DFT results

Within DFT (r2SCAN), Y5Ir2O12 (C2/m) is found to have a magnetic moment of 0.00 μB/formula unit.
Within r2SCAN+rVV10, barite-type rubidium perchlorate is found to have a net moment per formula unit of 0.00 μB.
NiF2 (P-31m) was studied in r2SCAN+rVV10, where its total magnetic moment equals 0.67 μB/formula unit.
Within DFT-PBE, rhombohedral Cu1 Li2 Mn3 O8 (R-3m, No. 166) (remark: doubtful; another spin order may be lower) is found to have a magnetic moment per formula unit of 7.81 μB.
orthorhombic In3 S2 Sb1 Se1 (Pmm2, No. 25) was studied in r2SCAN+rVV10, where its total spin moment per formula unit equals 0.00 μB.
tetragonal In1 Ni2 Sc2 (I4₁/amd, No. 141) was studied in DFT (r2SCAN), where its net magnetic moment equals 0.00 μB/formula unit.
rhombohedral Ba24 Bi15 O64 P1 (R3m, No. 160) was studied in DFT (r2SCAN), where its net moment per formula unit equals 0.00 μB.
pyrite-type nickel diphosphide was studied in r2SCAN+rVV10, where its net moment equals 0.00 μB/formula unit.
Within MS2, cubic potassium hexachloromolybdate(IV) (Fm-3m, No. 225) (remark: other calculations of this phase find no net moment) is found to have a net moment of 2.00 μB/formula unit.
orthorhombic Ga1 La1 Mo1 (Imma, No. 74) was studied in DFT (r2SCAN), where its total spin moment equals 0.00 μB per formula unit.
orthorhombic dicobalt silicide was studied in DFT (r2SCAN), where its total magnetic moment per formula unit equals 1.52 μB.
Within r2SCAN+U+rVV10, fairfieldite (Ca₂Mn(PO₄)₂·2H₂O) is found to have a net magnetic moment of 0.00 μB/formula unit.
Within DFT (r2SCAN), monoclinic Cr1 H4 Na1 (C2/c, No. 15) is found to have a total magnetic moment per formula unit of 0.00 μB.
Within DFT (r2SCAN), monoclinic Ca2 Fe1 Nb3 Nd2 O14 (P2/c, No. 13) (remark: 4f moments left out) is found to have a total spin moment per formula unit of 0.00 μB.
Within DFT (r2SCAN), Ca4Al3Si3 (P-3m1) is found to have a net magnetic moment of 0.00 μB per formula unit.
Na5SnSb4 (Cmmm) was studied in r2SCAN+rVV10, where its magnetic moment equals 0.00 μB per formula unit.
Within DFT (r2SCAN), TiCo2Cu (Fm-3m) is found to have a total spin moment of 0.00 μB per formula unit.
Within DFT (r2SCAN), rutile copper(II) fluoride (P4₂/mnm, No. 136) is found to have a magnetic moment of 1.00 μB per formula unit.
monoclinic Cl6 Cu1 K2 Na1 (P2₁/c, No. 14) was studied in r2SCAN+rVV10, where its magnetic moment equals 0.00 μB per formula unit.
SrY2O4 (Pnma) was studied in DFT (r2SCAN), where its net magnetic moment per f.u. equals 0.00 μB.
Within hybrid DFT (HSE06), tetragonal Cu4 Mn1 Se4 (I-42m, No. 121) is found to have a total spin moment per formula unit of 3.06 μB.
orthorhombic O6 Pb2 Sb1 V1 (Pmm2, No. 25) was studied in DFT-PBEsol (remark: another spin order may be lower), where its magnetic moment per formula unit equals 0.70 μB.
Within DFT (r2SCAN), monoclinic Ge1 Na2 Pd3 Pt3 Si3 (Cm, No. 8) is found to have a magnetic moment of 0.00 μB/formula unit.
Within DFT-PBEsol, tetragonal potassium diiodoargentate (I4/mcm, No. 140) is found to have a net magnetic moment of 0.00 μB/formula unit.